| Compound | Symmetry | Case | Functional | Remark | Result |
|---|---|---|---|---|---|
| AlGa2NO7 | Cm | - | r2SCAN meta-GGA | - | lowest optical-branch frequency at the BZ center (negative for an imaginary mode) -118.6 cm^-1; mean high-frequency relative permittivity 3.173; n_avg (long-wavelength limit, mean over directions) 1.781 |
| amorphous Si23.6P8.3O68.1 | - | - | r2SCAN+rVV10 | a learned potential made the glass; the cells have voids | harmonic vibrational heat capacity per unit mass at 100 K 0.267 J/g·K; harmonic vibrational heat capacity per unit mass at 150 K 0.414 J/g·K; harmonic vibrational heat capacity per unit mass at 200 K 0.538 J/g·K; harmonic vibrational heat capacity per unit mass at 250 K 0.643 J/g·K; harmonic vibrational heat capacity per unit mass at 300 K 0.731 J/g·K; harmonic vibrational heat capacity per unit mass at 400 K 0.868 J/g·K |
| Ba3Sr4Hf6V2As2O17 | I4/mmm, No. 139 | double counting: following, bands: pbesol, kelvin: 600 | PBEsol+DMFT at 600 K | - | magnetic-ion share of the DMFT DOS at the gap edge where that share is smaller (0 if gapless or if a wide band sets the gap) 0.00 % |
| pseudowollastonite-type BaGeO3 | - | H interstitial | DD-RSH-CAM | - | (+/-) transition level above the valence band 5.90 eV; (+/-) transition level below the conduction band 1.84 eV |